Crystal & Space group & Functional & Remark & Result \\
\hline
β-tridymite SiO2 & P63/mmc & MACE-MPA-0+D3(BJ) (machine-learned potential) & - & volume of the unit cell 206.1 Å³; number of atoms in the cell 12 \\
ScInN2 & P3m1 & PET-OMAD-S (machine-learned potential) & - & volume of the unit cell 59.07 Å³; number of atoms in the cell 4; volume per atom 14.77 Å³ \\
Hf3Se5Te & P3m1 & PBE+D3(BJ) & - & volume of the unit cell 224.5 Å³; number of atoms in the cell 9 \\
ZnCdSi2O6 & Cm & PBEsol & - & volume of the unit cell (20 atoms) 192.0 Å³; volume per atom 9.598 Å³ \\
LiMg2AlTe4 & Pc & HSEsol & - & volume of the unit cell (Z = 2) 497.8 Å³ \\
CuScTe2 & I-42d & PBEsol & - & volume of the unit cell (16 atoms) 471.2 Å³ \\
ordered Sn0.5Si0.5O2 & P2_1 & PBEsol & - & volume of the unit cell 420.9 Å³; number of atoms in the cell 24; volume per atom 17.54 Å³ \\
Cd8Se5Te3 & P3m1 & Stillinger-Weber (force field) & - & volume of the unit cell 479.1 Å³; number of formula units Z 1 \\
hexagonal-diamond germanium & - & r²SCAN & - & volume of the unit cell (4 atoms) 91.38 Å³; volume per atom 22.84 Å³ \\
Sr2RhTaO6 & I4/m & r²SCAN & - & volume of the unit cell (20 atoms) 250.4 Å³ \\
Cd3PFI2 & Pm & r²SCAN & doubtful: this method may have relaxed the cell to another structure than the given one & volume of the unit cell (7 atoms) 217.7 Å³; volume per atom 31.10 Å³ \\
Ba3ZrTi2O9 & Cmm2 & SevenNet-0 (machine-learned potential) & - & volume of the unit cell 425.2 Å³; number of formula units Z 2; volume per atom 14.17 Å³ \\
gamma-tin(IV) nitride & - & WC & - & volume of the unit cell (Z = 8) 748.9 Å³ \\
Pd2NiSi6 & Immm & SevenNet-l3i5 (machine-learned potential) & - & volume of the unit cell 274.3 Å³; number of formula units Z 2; volume per atom 15.24 Å³ \\
Cs2KRbS6 & Cm & PET-MAD-S 1.6 (machine-learned potential) & - & volume of the unit cell (20 atoms) 633.1 Å³; volume per atom 31.65 Å³ \\
Gd4PtHg2Ga & Pmmm & HISS & - & volume of the unit cell 196.9 Å³; number of atoms in the cell 8 \\
Tl-2212 (Tl2212) & - & vdW-DF3-opt2 & - & volume of the unit cell (30 atoms) 441.3 Å³ \\
ordered KAs0.5P0.5 & P2_12_12_1 & r2SCAN+rVV10 & - & volume of the unit cell 460.5 Å³; number of atoms in the cell 16; volume per atom 28.78 Å³ \\
C12H11Cl3CoN6 & P-1 & rVV10 & - & volume of the unit cell (66 atoms) 770.6 Å³; volume per atom 11.68 Å³ \\
Sc6CoRh5 & Cmmm & r²SCAN & - & volume of the unit cell 393.8 Å³; number of formula units Z 2 \\
CdP4 & P21/c & AM05 & - & volume of the unit cell (10 atoms) 201.8 Å³; volume per atom 20.18 Å³ \\
In5GaS8 & I-4 & TM & - & volume of the unit cell 633.1 Å³; number of atoms in the cell 28 \\
Cs2BaCd2Te4 & C2/m & r²SCAN & - & volume of the unit cell 766.1 Å³; number of formula units Z 2 \\
titania(B) & - & vdW-DF3-opt2 & - & volume of the unit cell 286.6 Å³; number of formula units Z 8; volume per atom 11.94 Å³ \\